We ran r2SCAN on NbO2F (Cc) and found that its stiffness coefficient c46 is -25.1 GPa.
We ran r²SCAN+rVV10 on C14H11N3S2 (No. 2) and found that its stiffness coefficient c45 is 0.1 GPa, its stiffness coefficient c46 is 0.7 GPa and its stiffness coefficient c56 is -0.7 GPa.
We ran r2SCAN on Mg4In3Sn2 (No. 2) and found that its stiffness coefficient c11 is 66.5 GPa, its stiffness coefficient c12 is 35.6 GPa, its stiffness coefficient c13 is 37.8 GPa, its stiffness coefficient c22 is 71.1 GPa, its stiffness coefficient c23 is 38.9 GPa and its stiffness coefficient c33 is 62.3 GPa.
When KGdW2O8 (C2/c) is calculated with r2SCAN, the stiffness coefficient c44 is 58.0 GPa, the stiffness coefficient c55 is 52.9 GPa, the stiffness coefficient c66 is 44.4 GPa, the stiffness coefficient c15 is -0.4 GPa, the stiffness coefficient c25 is 10.7 GPa and the stiffness coefficient c35 is 23.6 GPa.
We ran r2SCAN on Ni5Ga6 (Immm) and found that its stiffness coefficient c11 is 254 GPa, its stiffness coefficient c12 is 138 GPa, its stiffness coefficient c13 is 79.3 GPa, its stiffness coefficient c22 is 202 GPa, its stiffness coefficient c23 is 138 GPa and its stiffness coefficient c33 is 256 GPa.
When Ti6PtBi2 (No. 189) is calculated with r2SCAN, the stiffness coefficient c11 is 175 GPa, the stiffness coefficient c12 is 104 GPa, the stiffness coefficient c13 is 74.7 GPa, the stiffness coefficient c33 is 123 GPa and the stiffness coefficient c44 is 62.9 GPa.
When DyAl2Si2 (No. 164) is calculated with r2SCAN, the stiffness coefficient c11 is 142 GPa, the stiffness coefficient c12 is 52.9 GPa, the stiffness coefficient c13 is 58.1 GPa, the stiffness coefficient c33 is 142 GPa, the stiffness coefficient c44 is 59.6 GPa and the stiffness coefficient c14 is 16.9 GPa.
When SrAgAuGa2 (No. 44) is calculated with r2SCAN, the stiffness coefficient c11 is 99.3 GPa, the stiffness coefficient c12 is 34.9 GPa, the stiffness coefficient c13 is 62.8 GPa, the stiffness coefficient c22 is 112 GPa, the stiffness coefficient c23 is 61.3 GPa and the stiffness coefficient c33 is 94.1 GPa.
We ran r²SCAN+rVV10 on C13H5F5O2 (P21) and found that its stiffness coefficient c46 is -0.3 GPa.
When VMnRhIr (No. 47) is calculated with r2SCAN, the stiffness coefficient c11 is 330 GPa, the stiffness coefficient c12 is 178 GPa, the stiffness coefficient c13 is 173 GPa, the stiffness coefficient c22 is 288 GPa, the stiffness coefficient c23 is 140 GPa and the stiffness coefficient c33 is 289 GPa.
When Sc3Zn (Immm) is calculated with r2SCAN, the stiffness coefficient c44 is 28.4 GPa, the stiffness coefficient c55 is 62.0 GPa and the stiffness coefficient c66 is 54.7 GPa.
We ran r²SCAN+rVV10 on Sr8Bi5Te (No. 82) and found that its stiffness coefficient c16 is -1.8 GPa.
When SrP8N14 (No. 63) is calculated with r2SCAN, the stiffness coefficient c44 is 55.6 GPa, the stiffness coefficient c55 is 54.2 GPa and the stiffness coefficient c66 is 100 GPa.
When Sc2Ag4Zn3 (No. 69) is calculated with r2SCAN (remark: elastically unstable), the stiffness coefficient c44 is 48.2 GPa, the stiffness coefficient c55 is -14.1 GPa and the stiffness coefficient c66 is 48.5 GPa.
We ran r²SCAN+rVV10 on C2H5NaO6P2Zn (P21/c) and found that its stiffness coefficient c11 is 85.3 GPa, its stiffness coefficient c12 is 21.6 GPa, its stiffness coefficient c13 is 22.1 GPa, its stiffness coefficient c22 is 59.4 GPa, its stiffness coefficient c23 is 25.8 GPa and its stiffness coefficient c33 is 52.9 GPa.
We ran r²SCAN+rVV10 on Cd4Se3S (Pmn21) and found that its stiffness coefficient c11 is 76.1 GPa, its stiffness coefficient c12 is 49.0 GPa, its stiffness coefficient c13 is 42.0 GPa, its stiffness coefficient c22 is 76.1 GPa, its stiffness coefficient c23 is 42.0 GPa and its stiffness coefficient c33 is 86.0 GPa.